Simulation summary

r2SCAN run on Fe5 Ir3 in Cmmm, no. 65 finished: heat of formation = -0.17 eV per atom
r2SCAN+rVV10 run on cubic TaN(100) covered by cubic ScSb(100) finished: ideal work of separation = 1.28 J/m^2, minimum interfacial distance = 2.18 angstrom, contact potential difference (CPD) = 1.15 eV
r2SCAN + SOC run on Rb2 Se2 in P6̄2m, no. 189 (remark: The undoped crystal's own electrons and holes change the coefficient by 10 μV/K or more up to 10¹⁹ per cm³ at 900 K, and the second set's often at heavier doping and lower temperature too. Those values hang on the gap, and on giving electrons and holes the same relaxation time. r2SCAN usually makes a gap too narrow. HSE06 gives these bands a gap of 1.74 eV) finished: conductivity-to-relaxation-time ratio (undoped, a direction, 600 K) = 4.3e-05 ×10¹⁸ per Ω m s, conductivity-to-relaxation-time ratio (undoped, a direction, 900 K) = 0.0021 ×10¹⁸ per Ω m s, σ_c/τ (undoped, 600 K) = 0.00077 ×10¹⁸ per Ω m s, σ_c/τ (undoped, 900 K) = 0.058 ×10¹⁸ per Ω m s
PBEsol run on Cu1 Rb1 Se1 in P6̄m2, no. 187 finished: heat of formation = -0.64 eV per atom
r2SCAN run on Ba2 Cd2 Cu2 S5 in C2/m, no. 12, at 300 K finished: median speed of the phonons responsible for heat conduction along the hardest heat-flow direction = 1.2 km s⁻¹, κ-weighted median phonon lifetime for transport along the least conductive direction = 9.4 ps
HSE06 run on Al6 Ca4 O12 Se1 in I4̄3m, no. 217 finished: calculated band-gap energy = 4.59 eV
r2SCAN run on Sr2PrCu2GaO7 in Ima2, (310) surface, ending in Cu over Ga finished: work function = 3.66 eV
r2SCAN run on N5 Nb4 in I4/m, no. 87 finished: dimensionless electron–phonon coupling (EPC) strength λ = 2.19, relative contribution of the three lowest phonon branches to λ = 73 %, critical temperature for superconductivity = 16 K, superconducting Tc from anisotropic theory = 17 K, superconducting transition temperature from the McMillan formula = 11 K, critical temperature T_c estimated with the Allen–Dynes equation = 13 K
HSE06 run on 2H-WS₂, Bi_S center finished: (1−/0) level relative to the valence band maximum = 0.25 eV, (1−/0) level's depth below the conduction band minimum = 1.34 eV
r2SCAN+rVV10 run on ordered Cs₀.₅K₀.₅ZnSb in P3̄m1, no. 164 finished: energy above the hull (EAH) = 0.0 meV atom⁻¹, cohesive energy = 2.28 eV per atom, density ρ = 4.58 g/cm3, E_form (SOC) = -0.503 eV per atom
r2SCAN, with a core hole run on Al6 Fe1 Ir5 in Cmmm, no. 65, element: Ir finished: site-averaged iridium 4f7/2 XPS binding energy calculated with a core hole = 60.69 eV, range of Ir 4f7/2 core-level binding energies across sites = 0.06 eV
r2SCAN+D3(BJ) run on InSiS3 in P-31m, +1% biaxial strain in the (0001) plane (remark: without LO-TO splitting) finished: highest Γ-point phonon frequency = 590 cm⁻¹
HSE06 run on CrFe4Pd in F-43m finished: calculated band-gap energy = 0.00 eV
r2SCAN run on Pd2 Ru1 Sc3 in P4/mmm, no. 123 finished: incompressibility = 129 GPa
r2SCAN run on Nb3 Ru1 in Pm3̄n, no. 223 finished: TCR at 300 K = 0.37 % per K, specific electrical resistance at 77 K = 3.6 μΩ-cm, 300 K resistivity of a 8 nm line along the most conductive of the three axes = 35 μΩ-cm, 300 K current-weighted mean free path of conduction electrons = 4.3 nm, τ_Drude (300 K) = 7.8 fs, κ_e (Wiedemann–Franz, 300 K) = 27 W/m-K
r2SCAN run on Ga4 Pr9 (100) surface in I4/m, no. 87, outermost layer half a layer of Pr, subsurface Pr and PrGa finished: displacement of surface praseodymium atoms away from the middle of the slab = -0.27 angstrom